Calculations on Ag<sub>2</sub>YGaGeO<sub>6</sub> in C2 (pressurized to 3 GPa) with hybrid DFT (HSE06) yield a largest Ge–ligand distance in the first coordination shell of 1.949 Å and a relative volume change of -3.149 %.